Computed values

Crystal; Space group; Case; Method; Peak τ-scaled power factor σS²/τ at 300 K [×10¹⁰ W/(m K² s)]; Peak τ-scaled power factor σS²/τ at 600 K [×10¹⁰ W/(m K² s)]; Peak τ-scaled power factor σS²/τ at 900 K [×10¹⁰ W/(m K² s)]
monoclinic SrRh2(SeO3)4; #10; n-type conduction; r²SCAN + SOC; 21; 36; 40